Simulation summary

Pb2ZrO4 (P42/mbc) | r²SCAN | conventional cell volume (Z = 4) 511.8 Å³
FeHSe2 (Pca21) | r²SCAN | conventional cell volume (Z = 4) 267.8 Å³ | volume per atom 16.74 Å³
Ba₃Sb₂ (Pnma) | r2SCAN+rVV10 | conventional cell volume 866.6 Å³ | number of atoms in the cell 20
Mo₂Cu₃Ga₈ (I4̄3d) | r²SCAN | conventional cell volume 1686 Å³ | number of formula units Z 8 | volume per atom 16.21 Å³
orthorhombic perovskite NaCoF₃ | HSE (remark: not the ground state) | conventional cell volume 238.8 Å³ | number of formula units Z 4
Tl₂Bi₈S₁₃ (C2/m) | r2SCAN+rVV10 | conventional cell volume (Z = 2) 1229 Å³
PtCo₃Si₄ (Pm) | GFN1-xTB (tight binding) | conventional cell volume 106.7 Å³ | number of atoms in the cell 8
Mg₂HgCdSe₄ (P3m1) | PBEsol+D3 | conventional cell volume (8 atoms) 216.6 Å³
GeInSbS₄ (R3m) | DFT-LDA | conventional cell volume (hexagonal axes, 21 atoms) 440.2 Å³
CoF₃ (C2/m) | r2SCAN+U+rVV10 | conventional cell volume 203.0 Å³ | number of formula units Z 4
HgZn3S2Te2 (R3m) | Stillinger-Weber (force field) | conventional cell volume (hexagonal axes) 598.6 Å³ | number of atoms in the cell 24 | volume per atom 24.94 Å³
Fe₂TiO₅ (Cmc2₁) | GGA-PBE | conventional cell volume 373.7 Å³ | number of atoms in the cell 32
body-centered cubic Ta | r²SCAN | conventional cell volume (2 atoms) 36.17 Å³
tetradymite-type Bi₂Se₂Te | MACE-MPA-0+D3(BJ) (machine-learned potential) | conventional cell volume (hexagonal axes, Z = 3) 452.7 Å³
AgZnInS3 (Cm) | GGA-PBEsol | conventional cell volume (12 atoms) 266.3 Å³ | volume per atom 22.20 Å³
Mg₂GeO₄ (I4̄2m) | r²SCAN | conventional cell volume 186.5 Å³ | number of formula units Z 2
CsLiH₄N₂ (Pm) | r²SCAN | conventional cell volume 111.6 Å³ | number of formula units Z 1
BaCaPd4Zn4 (Cmmm) | HSE | conventional cell volume 408.9 Å³ | number of formula units Z 2
GaSb | rev-vdW-DF2 | conventional cell volume (8 atoms) 241.2 Å³
BaMg₂In₃ (Cmcm) | r²SCAN | conventional cell volume (24 atoms) 692.6 Å³
SbBP₂ (P4̄m2) | GGA-PBEsol | conventional cell volume (Z = 1) 70.61 Å³ | volume per atom 17.65 Å³
AuTlI₄ (C2/m) | rev-vdW-DF2 | conventional cell volume (Z = 2) 471.1 Å³
Cd3HgS4 (P-43m) | GGA-PBE | conventional cell volume 206.5 Å³ | number of formula units Z 1 | volume per atom 25.82 Å³
B19 CdAu (Pmma) | PET-OMat-S (machine-learned potential) | conventional cell volume 77.67 Å³ | number of formula units Z 2 | volume per atom 19.42 Å³